First-principles data

With r2SCAN+rVV10, we obtain for the AlTi4N3(0001) [P63/mmc]/YRh2(111) [Fd-3m] interface a work of separation of 3.98 J/m², a shortest distance across of 2.57 Å and a contact potential of 0.382 eV.

Calculations on the Bi4Se3(0001) [R-3m]/NbIr3(111) [Pm-3m] interface with r2SCAN+rVV10 yield a work of separation of 1.91 J/m², a shortest distance across of 2.68 Å and a contact potential of -1.20 eV.

Calculations on the K2S(111) [Fm-3m]/AgGaTe2(110) [I-42d] interface with r2SCAN+rVV10 yield a work of separation of 0.281 J/m², a shortest distance across of 2.63 Å and an interface dipole of -1.97 eV.

With r2SCAN+rVV10, we obtain for the NbSb2(001) [C2/m]/Ga2O3(01-12) [R-3c] interface (remark: this method failed a lab check: work of separation) a work of separation of 2.31 J/m².

Calculations on F-43m CdSe(110) on I4/mmm Dy2O2Te(103) with r2SCAN+rVV10 yield a work of separation of 0.787 J/m², a shortest distance across of 2.29 Å and an interface dipole of 0.823 eV.

With r2SCAN+rVV10, we obtain for the ScAl3N4(010) [Cm] [wurtzite (11-20)]/NiSi3P4(101) [I-42m] interface a work of separation of 1.54 J/m², a shortest distance across of 1.77 Å and an interface dipole of -2.12 eV.

Calculations on the Cu3VS4(110) [P-43m]/InSb(110) [F-43m] interface with r2SCAN+rVV10 yield a work of separation of 0.706 J/m² and a shortest distance across of 2.49 Å.

With r2SCAN+rVV10, we obtain for the RbDyO2(10-14) [R-3m]/InTaO4(110) [P2/c] interface a work of separation of 1.27 J/m², a shortest distance across of 2.06 Å and an interface dipole of -2.07 eV.

Calculations on P-3m1 NiTe2(0001) on I41/amd TiO2(101) with r2SCAN+rVV10 (remark: this method failed a lab check: work of separation) yield a work of separation of 0.32 J/m².

With r2SCAN+rVV10, we obtain for the Cu2ZnGeSe4(001) [I-42m]/CaMg2Bi2(0001) [P-3m1] interface a work of separation of 0.77 J/m² and a shortest distance across of 2.59 Å.

Calculations on the Cr(110) [Im-3m]/BaAg2(121) [Imma] interface, fit 4 with r2SCAN+rVV10 yield a work of separation of 2.05 J/m², a shortest distance across of 2.62 Å and a contact potential of 2.15 eV.

Calculations on I4/mmm Ba2ZrO4(001) on R-3c InF3(11-20) with r2SCAN+rVV10 yield a work of separation of 0.709 J/m², a shortest distance across of 2.03 Å and an interface dipole of -2.20 eV.

With r2SCAN+rVV10, we obtain for Ce(111)/PtCoO2(11−20) (remark: this method failed its lab check) a work of separation of 4.50 J/m², a work of adhesion (at most twice the metal's surface energy) of 2.87 J/m² and a contact angle of 0 degrees.

Calculations on the SrMoO4(001) [I41/a]/SrO2(001) [I4/mmm] interface with r2SCAN+rVV10 yield a work of separation of 0.47 J/m², a shortest distance across of 2.50 Å and an interface dipole of 0.39 eV.

With r2SCAN+rVV10, we obtain for the AlF3(01-12) [R-3c]/Ca2Ge(001) [Pnma] interface a work of separation of 0.811 J/m², a shortest distance across of 2.23 Å and an interface dipole of 2.76 eV.

Calculations on the Bi2OS2(001) [P4/nmm]/Ba3Nb2O8(01-12) [R-3m] interface with r2SCAN+rVV10 yield a work of separation of 0.45 J/m², a shortest distance across of 2.54 Å and an interface dipole of 0.93 eV.

With r2SCAN+rVV10, we obtain for Mg(0001)/Ta-terminated Ta2AlC(0001) a work of separation of 3.14 J/m², a work of adhesion (at most twice the metal's surface energy) of 1.33 J/m², a contact angle of 0 degrees and a spacing of 2.45 Å.

With r2SCAN+rVV10, we obtain for Fm-3m Xe(110) on I-42d AgAlTe2(110) a work of separation of 0.177 J/m², a shortest distance across of 3.86 Å and an interface dipole of -0.202 eV.

Calculations on the YP(100) [Fm-3m]/AgCl(100) [Fm-3m] interface with r2SCAN+rVV10 (remark: this method failed a lab check: work of separation) yield a work of separation of 1.45 J/m².

Calculations on the Au(100) [Fm-3m]/BaSnO3(100) [Pm-3m] interface with r2SCAN+rVV10 (remark: this method failed a lab check: work of separation) yield a work of separation of 1.17 J/m².

Calculations on the HfO2(10-1) [P21/c]/HfZrO4(101) [P-1] [baddeleyite (-101)] interface with r2SCAN+rVV10 yield a work of separation of 3.73 J/m², a shortest distance across of 2.04 Å and an interface dipole of -0.00395 eV.

With r2SCAN+rVV10, we obtain for P-1 Te3SeO8(001) on Pnma SnSe(100) a work of separation of 0.308 J/m², a shortest distance across of 3.23 Å and an interface dipole of -0.0104 eV.

Calculations on Ti(0001)/polar orthorhombic hafnia-type HfO2(210) with r2SCAN+rVV10 (remark: this method failed its lab check) yield a work of separation of 2.61 J/m², a work of adhesion (at most twice the metal's surface energy) of 2.61 J/m² and a contact angle of 85 degrees.

Calculations on Pnma PtSi(101) on Fm-3m PtIn2(110) with r2SCAN+rVV10 yield a work of separation of 2.31 J/m², a shortest distance across of 2.46 Å and a contact potential of 0.56 eV.